Calculated properties

Compound  Functional  Remark  Result
PtSi (100)/As2SO6 (001) interface  r2SCAN+rVV10  this method failed a lab check: work of separation  W_sep 0.415 J m-2
Dy2O3 (110)/InSe (0001) (P63/mmc) interface  r2SCAN+rVV10  -  W_sep 0.40 J m-2; shortest interfacial contact distance 2.83 Å; interfacial dipole energy -0.32 eV
MgCl2 (0001)/PbBr2 (001) interface  r2SCAN+rVV10  -  W_sep 0.172 J m-2; shortest interfacial contact distance 3.45 Å; interfacial dipole energy 0.0161 eV
Mg (0001)/Ti3O (0001) interface, lattice match 2  r2SCAN+rVV10  -  W_sep 2.54 J m-2; shortest interfacial contact distance 2.79 Å; work function of the film minus that of the substrate -0.834 eV
Re (0001)/Sr3SiO (100) interface  r2SCAN+rVV10  this method failed a lab check: work of separation  W_sep 1.69 J m-2
Er (0001)/Ta2C (0001) interface  r2SCAN+rVV10  -  W_sep 3.56 J m-2; shortest interfacial contact distance 2.97 Å; work function of the film minus that of the substrate -1.68 eV
MgB2 (10-10)/Co2B (110) interface  r2SCAN+rVV10  -  W_sep 5.29 J m-2; shortest interfacial contact distance 1.93 Å; work function of the film minus that of the substrate -0.0753 eV
Co2FeAl (110)/FeCo (110) interface  r2SCAN+rVV10  -  W_sep 5.35 J m-2; shortest interfacial contact distance 2.43 Å; work function of the film minus that of the substrate -0.17 eV
NiSi (001)/rhombohedral Al2O3 (01-12) interface  r2SCAN+rVV10  this method failed a lab check: work of separation  W_sep 1.52 J m-2
Pnma TiSi(001) on P21/c Ba2Bi2O5(100)  r2SCAN+rVV10  this method failed a lab check: work of separation  W_sep 1.38 J m-2
AlN (10−10) (wurtzite structure) covered by Os (0001)  r2SCAN+rVV10  this method failed its lab check  W_sep 2.83 J m-2; min(W_sep, 2γ_metal) 2.83 J m-2; equilibrium contact angle 103 degrees
CaMg2As2 (0001)/Nd2O3 (0001) interface  r2SCAN+rVV10  -  W_sep 1.09 J m-2; shortest interfacial contact distance 2.01 Å; interfacial dipole energy 0.39 eV